amorphous Al0.9Sc0.1O1.5 on Ge by r²SCAN with hybrid band edges (remark: a learned potential made the glass; this method failed its lab check) => electron barrier height 2.637 eV, hole barrier height 3.746 eV